PET-MAD, on structures that it relaxed and DFT didn't gives a (010) slab of MAB phase AlMo₂B₂ (remark: on (010), nearest to Al) an E_ads(dissociated N₂, adjacent fragments, MLIP//MLIP) of -1.29 eV.